DFT results

| Crystal | Space group | Functional | Result |
|---|---|---|---|
| MgGa6Sn | Amm2 | r²SCAN | electric field gradient V_zz at Mg 0.12 ×10²¹ V/m²; η_Q(Mg) 0.45; Mg quadrupolar coupling magnitude 0.588 MHz; highest nuclear quadrupole resonance frequency of magnesium 0.170 MHz; electric field gradient V_zz at Sn -7.02 ×10²¹ V/m²; η_Q(Sn) 0.33 |
| TlCuFeBr5 | C2/c | r2SCAN+U+rVV10 | electric field gradient V_zz at Fe 13.4 ×10²¹ V/m²; η_Q(Fe) 0.55 |
| ScMg2Rh | P4mm | r²SCAN | electric field gradient V_zz at Sc 1.10 ×10²¹ V/m²; η_Q(Sc) 0.00; Sc quadrupolar coupling magnitude 5.87 MHz; highest nuclear quadrupole resonance frequency of scandium 1.26 MHz; electric field gradient V_zz at Rh 0.51 ×10²¹ V/m²; η_Q(Rh) 0.00 |
| LuNiZn4 | P-6m2 | r²SCAN | electric field gradient V_zz at Lu 11.9 ×10²¹ V/m²; η_Q(Lu) 0.00; Lu quadrupolar coupling magnitude 1008 MHz; highest nuclear quadrupole resonance frequency of lutetium 216 MHz; electric field gradient V_zz at Ni -1.27 ×10²¹ V/m²; η_Q(Ni) 0.00 |
| Cu2OF2 | Fddd | r2SCAN+U | electric field gradient V_zz at Cu -11.6 ×10²¹ V/m²; η_Q(Cu) 0.32; Cu quadrupolar coupling magnitude 61.7 MHz; highest nuclear quadrupole resonance frequency of copper 31.3 MHz; electric field gradient V_zz at O -4.35 ×10²¹ V/m²; η_Q(O) 0.09 |
| Ag7NbS6 | P1 | r²SCAN | electric field gradient V_zz at Nb 2.82 ×10²¹ V/m²; η_Q(Nb) 0.67; Nb quadrupolar coupling magnitude 21.8 MHz; highest nuclear quadrupole resonance frequency of niobium 3.50 MHz |
| TlAgMnBr4 | P2_1/m | r2SCAN+U+rVV10 | electric field gradient V_zz at Tl -5.62 ×10²¹ V/m²; η_Q(Tl) 0.65; electric field gradient V_zz at Ag -5.20 ×10²¹ V/m²; η_Q(Ag) 0.93; electric field gradient V_zz at Mn 2.60 ×10²¹ V/m²; η_Q(Mn) 0.81 |
| BaRhIrSi2 | I-4m2 | r²SCAN | electric field gradient V_zz at Si 1.40 ×10²¹ V/m²; η_Q(Si) 0.72 |
| Zr4CoRh3 | Pm | r²SCAN | electric field gradient V_zz at Co 2.61 ×10²¹ V/m²; η_Q(Co) 0.56; Co quadrupolar coupling magnitude 26.5 MHz; highest nuclear quadrupole resonance frequency of cobalt 5.50 MHz |
| Li2BeGeO4 | I-4 | r²SCAN | electric field gradient V_zz at Be -0.015 ×10²¹ V/m²; η_Q(Be) 0.00; Be quadrupolar coupling magnitude 0.019 MHz; highest nuclear quadrupole resonance frequency of beryllium 0.010 MHz; electric field gradient V_zz at Ge -0.72 ×10²¹ V/m²; η_Q(Ge) 0.00 |
| LaTiTaGe2 | I-4m2 | r²SCAN | electric field gradient V_zz at La -9.93 ×10²¹ V/m²; η_Q(La) 0.00; La quadrupolar coupling magnitude 49.5 MHz; highest nuclear quadrupole resonance frequency of lanthanum 10.6 MHz; electric field gradient V_zz at Ti 2.92 ×10²¹ V/m²; η_Q(Ti) 0.00 |
| Sc3Pd | Cmcm | r²SCAN | electric field gradient V_zz at Pd 11.4 ×10²¹ V/m²; η_Q(Pd) 0.58; Pd quadrupolar coupling magnitude 182 MHz; highest nuclear quadrupole resonance frequency of palladium 51.6 MHz |